Na2Cu(SO4)2·6H2O in No. 14
functional: r2SCAN+U+rVV10
ΔHf: -1.36 eV per atom

BaAl4S7 in No. 31, silicon substituting for aluminum (SiAl), site 4b at 0.12 0.67 0.4, in the growth that favours it most
functional: r2SCAN with HSE06 band edges
energy of formation for net charge +1 with the electron chemical potential at the VBM: -1.75 eV
energy of formation for net charge 0 with the electron chemical potential at the VBM: 1.22 eV
energy of formation for net charge -1 with the electron chemical potential at the VBM: 4.64 eV

ScGaO3 in P63/mmc, holes
functional: r2SCAN + spin-orbit coupling
thermopower S with 1e+18 carriers/cm³ at 900 K: 812 μV K⁻¹
thermopower S with 1e+19 carriers/cm³ at 900 K: 614 μV K⁻¹
thermopower S with 1e+20 carriers/cm³ at 900 K: 418 μV K⁻¹
thermopower S with 1e+21 carriers/cm³ at 900 K: 242 μV K⁻¹

NaCuHfS3 in No. 11
functional: DFT-r2SCAN
abs(CQ) for Cu: 10.4 MHz
highest Cu NQR frequency: 5.23 MHz
principal EFG component Vzz at the Hf site: 5.54 ×10²¹ V/m²
Hf quadrupolar asymmetry parameter ηQ: 0.97
abs(CQ) for Hf: 451 MHz
highest Hf NQR frequency: 86.8 MHz

Gd2Si2O7 in C2/m, at 5 GPa
functional: DFT-HSE06
lowest Γ-point phonon frequency excluding acoustic modes (imaginary reported as negative): 73.99 1/cm

(110)-oriented Zr4N surface in No. 64, 11.1 Å film
functional: DFT-PBEsol
work function φ: 3.20 eV

RbAlO2 in No. 227, n-type conduction
functional: HSE06 + spin-orbit coupling
maximum PF/τ at 300 K: 2.6 ×10¹⁰ W/(m K² s)
maximum PF/τ at 600 K: 7.3 ×10¹⁰ W/(m K² s)
maximum PF/τ at 900 K: 13 ×10¹⁰ W/(m K² s)

double perovskite Gd2ZnTiO6, at 600 K
functional: DFT-r2SCAN
a-axis lattice thermal conductivity of a single 100 nm grain: 1.8 W/(m·K)
phonon thermal conductivity in the b direction inside one 100 nm grain: 1.7 W/(m·K)
intragrain lattice thermal conductivity along c for a grain size of 100 nm: 1.8 W/(m·K)

IrZn4 in No. 15
functional: DFT-r2SCAN
⟨q_Bader⟩(Ir): -1.15 e
⟨q_Bader⟩(Zn): 0.29 e

BaSr2Sb2 in No. 164, n-type conduction
functional: r2SCAN + spin-orbit coupling
thermopower S with 1e+18 carriers/cm³ at 900 K: -690 μV K⁻¹
thermopower S with 1e+19 carriers/cm³ at 900 K: -494 μV K⁻¹
thermopower S with 1e+20 carriers/cm³ at 900 K: -299 μV K⁻¹
thermopower S with 1e+21 carriers/cm³ at 900 K: -123 μV K⁻¹

BaAu2O4 in No. 88, yttrium substituting for barium (YBa)
functional: DFT-HSE06
remark: further charges may be stable
trap level Et − Ev (+/0): 2.46 eV
trap depth Ec − Et (+/0): 0.64 eV

(NH4)3Ta2(NH)3Cl7 in Cmcm
functional: r2SCAN+rVV10
occupation n_3p per Cl atom: 5.5
occupied Cl 3p band center relative to the valence band maximum: -1.71 eV

Ag5SbS4 in No. 36, hole-type charge carriers
functional: HSE06 + spin-orbit coupling
thermopower S with 1e+18 carriers/cm³ at 900 K: 724 μV K⁻¹
thermopower S with 1e+19 carriers/cm³ at 900 K: 526 μV K⁻¹
thermopower S with 1e+20 carriers/cm³ at 900 K: 330 μV K⁻¹
thermopower S with 1e+21 carriers/cm³ at 900 K: 142 μV K⁻¹

Ba2LuBiO6 in No. 148
functional: DFT-r2SCAN
electron Fröhlich coupling constant: 1.78
conduction-band polaron binding energy: 94 meV
polaron mass for electrons: 0.52 m_0
hole Fröhlich coupling constant: 3.60
binding energy of the hole polaron: 195 meV

NaBa2NpO6 in No. 12
functional: DFT-HSE06
calculated band gap: 3.08 eV

InP3O9 in No. 9
functional: DFT-r2SCAN
⟨q_Bader⟩(In): 2.19 e
⟨q_Bader⟩(P): 3.91 e
⟨q_Bader⟩(O): -1.55 e